Compound; Space group; Method; Bulk elastic modulus [GPa]
Li(O₂)₄; R-3m, #166; r2SCAN; 20